Compound, Space group, Functional, Result
BiGeTe3, "R-3, no. 148", r2SCAN+D4, layer exfoliation energy 14.1 meV/Å^2
FeBrCl, Cmc21, r2SCAN+U+rVV10, layer exfoliation energy 13.3 meV/Å^2; per-atom exfoliation energy 52 meV/atom; vacuum potential jump across the isolated layer 0.09 eV; net magnetic moment of the monolayer 4 μB per formula unit
Br6Na2Te, "R-3, no. 148", r2SCAN+rVV10, layer exfoliation energy 10.7 meV/Å^2; per-atom exfoliation energy 53 meV/atom; monolayer IP 7.32 eV
NiS3Sb, "C2/m, no. 12", r2SCAN+rVV10, layer exfoliation energy 26.6 meV/Å^2; exfoliation energy without dispersion correction 9.54 meV/Å^2
GeTe2, P-3m1, r2SCAN+rVV10, layer exfoliation energy 24.7 meV/Å^2; exfoliation energy without dispersion correction 9 meV/Å^2
PtSe4Te, "C2/m, no. 12", r2SCAN+rVV10, layer exfoliation energy 21.4 meV/Å^2; per-atom exfoliation energy 89 meV/atom; monolayer IP 5.23 eV
rubidium potassium iodide Rb2KI2, "P4/nmm, no. 129", rev-vdW-DF2, layer exfoliation energy 17.5 meV/Å^2; depth of the highest occupied state below the vacuum level in an isolated layer 2.52 eV; net sheet magnetisation of a free-standing layer 0 μB per nm²; calculated bandgap difference ΔE_g (isolated layer minus bulk crystal) 0.00 eV; vacuum level difference across the freestanding monolayer 0.00 eV
vanadium telluride V2Te3, "C2/m, no. 12", r2SCAN+rVV10, layer exfoliation energy 19.5 meV/Å^2; per-atom exfoliation energy 70 meV/atom; monolayer IP 5.01 eV
Ga2Te3, P21/c, r2SCAN+rVV10, layer exfoliation energy 14.8 meV/Å^2; per-atom exfoliation energy 68 meV/atom; monolayer IP 4.86 eV
zinc chloride, "P4_2/nmc, no. 137", r2SCAN+rVV10, layer exfoliation energy 12.8 meV/Å^2; per-atom exfoliation energy 57 meV/atom; monolayer IP 8.10 eV; electron affinity of an isolated layer 3.06 eV; vertical distance between the top and bottom atoms of a layer 2.73 Å
Cd2SnBr6, C2/m, r2SCAN+rVV10, layer exfoliation energy 11.7 meV/Å^2; per-atom exfoliation energy 57 meV/atom; exfoliation energy E_exf referenced to a more stable stacking sequence 12.1 meV/Å^2
STeTi, "P3m1, no. 156", r2SCAN+rVV10, layer exfoliation energy 20.6 meV/Å^2
Sb2SeTe2, "R3m, no. 160", r2SCAN+rVV10, layer exfoliation energy 21.5 meV/Å^2; per-atom exfoliation energy 66 meV/atom; vacuum potential jump across the isolated layer 0.57 eV; vertical distance between the top and bottom atoms of a layer 7.26 Å
niobium disulfide, "R-3m, no. 166", r2SCAN+rVV10, layer exfoliation energy 15.3 meV/Å^2; per-atom exfoliation energy 50 meV/atom; exfoliation energy E_exf referenced to a more stable stacking sequence 24.2 meV/Å^2; Fermi-level DOS of the isolated layer 0.64 per eV per atom; work function W of the 2D sheet 5.45 eV
IrSe4Te, "C2/m, no. 12", r2SCAN+rVV10, layer exfoliation energy 23.1 meV/Å^2; per-atom exfoliation energy 99 meV/atom; Fermi-level DOS of the isolated layer 0.67 per eV per atom; work function W of the 2D sheet 5.11 eV; vertical distance between the top and bottom atoms of a layer 3.04 Å
HfS2, R-3m, r2SCAN+rVV10, layer exfoliation energy 17.1 meV/Å^2; per-atom exfoliation energy 65 meV/atom; exfoliation energy E_exf referenced to a more stable stacking sequence 18.0 meV/Å^2
AgLuP2S6, "P-31c, no. 163", r2SCAN+rVV10, layer exfoliation energy 15.9 meV/Å^2; per-atom exfoliation energy 54 meV/atom; monolayer IP 6.45 eV; electron affinity of an isolated layer 3.79 eV; vertical distance between the top and bottom atoms of a layer 3.38 Å
P15S2, Pc, r2SCAN+rVV10, layer exfoliation energy 20.2 meV/Å^2
Ba8RhAu2, C2/m, r2SCAN+rVV10, layer exfoliation energy 36.6 meV/Å^2; per-atom exfoliation energy 230 meV/atom; Fermi-level DOS of the isolated layer 0.59 per eV per atom; work function W of the 2D sheet 2.48 eV; net magnetic moment of the monolayer 0.86 μB per formula unit
Bi2Pb4Se5Te2, "R-3m, no. 166", r2SCAN+rVV10, layer exfoliation energy 18.6 meV/Å^2; per-atom exfoliation energy 23 meV/atom; monolayer IP 5.34 eV; electron affinity of an isolated layer 4.51 eV
I2La2Te, "R-3m, no. 166", r2SCAN+rVV10, layer exfoliation energy 13.0 meV/Å^2; per-atom exfoliation energy 46 meV/atom; Fermi-level DOS of the isolated layer 0.50 per eV per atom; work function W of the 2D sheet 3.79 eV; vertical distance between the top and bottom atoms of a layer 7.61 Å
AcI2F, R3m, r2SCAN+rVV10, layer exfoliation energy 11.7 meV/Å^2; per-atom exfoliation energy 50 meV/atom; monolayer IP 6.98 eV; electron affinity of an isolated layer 3.11 eV
BiSbTe2S, R3m, optB86b-vdW, layer exfoliation energy 22.9 meV/Å^2
rhombohedral bismuth telluride, "R-3m, no. 166", r2SCAN+D4, layer exfoliation energy 15.59 meV/Å^2
zirconium dichloride, "R3m, no. 160", r2SCAN+rVV10, layer exfoliation energy 16.6 meV/Å^2; per-atom exfoliation energy 55 meV/atom; monolayer IP 4.20 eV; electron affinity of an isolated layer 3.01 eV
Ni2HfTe3, P21/m, r2SCAN+rVV10, layer exfoliation energy 22.0 meV/Å^2; per-atom exfoliation energy 77 meV/atom; Fermi-level DOS of the isolated layer 0.44 per eV per atom; work function W of the 2D sheet 4.87 eV; net magnetic moment of the monolayer 1.12 μB per formula unit
ordered Ta0.5Nb0.5S2, "Pm, no. 6", r2SCAN+rVV10, layer exfoliation energy 22.0 meV/Å^2; per-atom exfoliation energy 71 meV/atom; monolayer IP 6.25 eV